Q: What does PET-MAD-S 1.6 (machine-learned potential) give for MgCa5Se6 (space group #189) (remark: doubtful: the cell and its end members may not have kept one structure)?
A: The mixing enthalpy with respect to P63mc MgSe and P63mc CaSe is 21.07 meV/atom.